DFT results

crystal; symmetry; theory; states at the Fermi level [per eV per atom]
La14Co3Pt6; #156; r2SCAN; 0.93
MnPdAu2; I-4m2; r2SCAN; 0.27
La2PtAuGe4; #38; r2SCAN; 0.35
Cu7AlSe8; #5; r2SCAN; 0.69
Ni5InSb; #123; r2SCAN; 0.28
Nb8C2N; #12; r2SCAN; 0.50
Ca3Rh2Au; #123; r2SCAN; 0.39
Sc3ZrPt12; #123; r2SCAN; 0.59